Calculated properties

PBEsol+DMFT gives Hf₂NbRh₆Zn₃ intermetallic (Immm, #71) (-1.5% uniaxial strain along [010]) a γel of 11.70 mJ/(mol K²).
PBEsol+DMFT predicts that WCoPt (Imm2) has a γel of 7.398 mJ/(mol K²).
PBEsol+DMFT predicts that TaNi₄Zn intermetallic (F4̄3m, #216) has a γel of 15.156 mJ/(mol K²).
PBEsol+DMFT gives ScCo₂C (scandium cobalt carbide) (P6₂22, #180) a γel of 9.624 mJ/(mol K²).
PBEsol+DMFT predicts that Hf₅MnSb₂ (hafnium manganese antimonide) (I4/mcm, #140) has a γel of 23.024 mJ/(mol K²).
PBEsol+DMFT gives CoAuBi₃ intermetallic (P2₁/m, #11) (-1% biaxial strain in the (001) plane) a γel of 6.655 mJ/(mol K²).
PBEsol+DMFT predicts that HfPd₂In intermetallic (P4/mmm, #123) has a γel of 5.048 mJ/(mol K²).
PBEsol+DMFT gives PdAu₄Ag₃ intermetallic (I4/mmm, #139) a γel of 4.840 mJ/(mol K²).